First-principles data

According to r2SCAN meta-GGA, SrPdZn in Pnma has a unit cell volume of 266.8 Å³ and a number of formula units Z of 4.
At the RPBE level, zinc blende germanium carbide shows a unit cell volume of 101.3 Å³, a number of atoms in the cell of 8 and a volume per atom of 12.66 Å³.
At the DFT-LDA level, Rb2SrSnIBr5 in Pmmm shows a unit cell volume of 390.3 Å³ and a number of atoms in the cell of 10.
At the r²SCAN+rVV10 level, YMoSn in P4/nmm shows a unit cell volume of 133.7 Å³ and a number of formula units Z of 2.
According to PBE+D3(BJ), BaBiO$_2$Br in I4mm has a unit cell volume (Z = 2) of 231.1 Å³ and a volume per atom of 23.11 Å³.
According to r2SCAN meta-GGA, Zr2OsIrSb in P3m1 has a unit cell volume (Z = 1) of 99.50 Å³.
At the DFT (PBEsol) level, CsRbPdBr$_6$ in F-43m shows a unit cell volume (Z = 4) of 1141 Å³ and a volume per atom of 31.70 Å³.
At the HSE06 hybrid DFT level, CdZnTe$_2$ in R3m shows a unit cell volume (hexagonal axes) of 385.4 Å³, a number of atoms in the cell of 12 and a volume per atom of 32.12 Å³.
At the B3LYP level, roquesite (copper indium sulfide) shows a unit cell volume (Z = 4) of 362.2 Å³ and a volume per atom of 22.64 Å³.
According to r2SCAN meta-GGA, MnGeO$_4$ in P2/c has a unit cell volume (12 atoms) of 109.4 Å³.
At the SevenNet-l3i5 (machine-learned potential) level, BaAg2Br8 in I422 shows a unit cell volume of 786.8 Å³ and a number of atoms in the cell of 22.
At the DFT (PBEsol) level, LaLuO$_2$Te in I4mm shows a unit cell volume (10 atoms) of 195.8 Å³ and a volume per atom of 19.58 Å³.
According to r²SCAN+U, K$_3$Mn$_2$O$_8$ in R-3m has a unit cell volume (hexagonal axes, Z = 3) of 600.6 Å³ and a volume per atom of 15.40 Å³.
At the MACE-MPA-0 (machine-learned potential) level, Mg$_3$Y$_4$Fe$_2$ in P2/m shows a unit cell volume of 222.2 Å³, a number of formula units Z of 1 and a volume per atom of 24.69 Å³.
According to mBEEF, CaSn2S3 in I4/mmm has a unit cell volume (12 atoms) of 294.7 Å³.
According to CHGNet 0.3.0 (machine-learned potential), titanium orthosilicate (TiSiO$_4$) in C2 has a unit cell volume of 499.8 Å³, a number of formula units Z of 4 and a volume per atom of 20.83 Å³.
At the r2SCAN meta-GGA level, magnesium orthosilicate (Mg$_2$SiO$_4$) in Fddd shows a unit cell volume of 583.0 Å³, a number of atoms in the cell of 56 and a volume per atom of 10.41 Å³.
According to HSE06 hybrid DFT, ZrPtNiZn in Imm2 has a unit cell volume (Z = 2) of 123.0 Å³.
At the r²SCAN+rVV10 level, Tl$_2$PbMo$_2$O$_8$ in R-3m shows a unit cell volume (hexagonal axes, Z = 3) of 666.5 Å³.
According to r2SCAN meta-GGA, Sr2BiTaO6 in Pmm2 has a unit cell volume (Z = 1) of 167.9 Å³ and a volume per atom of 16.79 Å³.
According to optB88-vdW, cinnabar mercury telluride has a unit cell volume (Z = 3) of 198.8 Å³.
According to r2SCAN meta-GGA, Sc$_2$Te$_2$Se in Cc has a unit cell volume of 567.7 Å³ and a number of formula units Z of 4.
At the BEEF-vdW level, Ba$_3$Sc$_2$Cu$_2$O$_5$Te$_2$ in I4/mmm shows a unit cell volume of 539.7 Å³ and a number of atoms in the cell of 28.
According to DFT (PBEsol), LaCa in P4/mmm has a unit cell volume of 74.20 Å³, a number of atoms in the cell of 2 and a volume per atom of 37.10 Å³.
According to DFT (PBEsol), PtPdSn in C2/m has a unit cell volume (12 atoms) of 200.8 Å³ and a volume per atom of 16.73 Å³.
According to DFT (PBEsol), CsRbH$_2$Cl$_4$ in I422 has a unit cell volume of 441.6 Å³ and a number of formula units Z of 2.
At the DFT (PBEsol) level, TiMoInC in P6$_3$mc shows a unit cell volume of 114.7 Å³ and a number of atoms in the cell of 8.
At the MACE-MPA-0 (machine-learned potential) level, Sr$_4$Al$_6$O$_{12}$Te sodalite shows a unit cell volume of 854.3 Å³ and a number of atoms in the cell of 46.
At the r²SCAN+U level, VSiO3 in R-3 shows a unit cell volume (hexagonal axes) of 274.5 Å³ and a number of atoms in the cell of 30.
At the r2SCAN meta-GGA level, TaRh$_2$Co in Ama2 (remark: doubtful: the cells may be in different spin or electronic states, so their differences needn't come from the stated change) shows a unit cell volume of 217.7 Å³, a number of formula units Z of 4 and a volume per atom of 13.61 Å³.
At the r2SCAN meta-GGA level, BaSrYTaO6 in R3 shows a unit cell volume (hexagonal axes) of 439.2 Å³ and a number of atoms in the cell of 30.
According to r²SCAN+rVV10, calcium iodide (CaI$_2$) in P-3m1 has a unit cell volume (3 atoms) of 120.5 Å³ and a volume per atom of 40.18 Å³.